Calculated properties

We ran HSEsol on Li2Ti3Pd2AuIn3 in P3m1 and found that its formation enthalpy is -0.5 eV/atom.
When AgAl3As2S2 in #115 is calculated with r2SCAN, the formation enthalpy is -0.7 eV/atom.